Within r²SCAN+U, FeCmO3 [Pnma] is found to have a total magnetic moment of 0.00 μB per formula unit.
Rb2NaCmBr6 [Fm-3m] was studied in r²SCAN+rVV10, where its total magnetic moment equals 7 μB per formula unit and its saturation magnetization equals 0.23 T.
Na$_{3}$CmO$_{4}$ [Fmmm] was studied in r²SCAN, where its total magnetic moment equals 5 μB per formula unit, its saturation magnetization equals 0.56 T and its electron spin polarisation at ε$_{F}$ equals 100 %.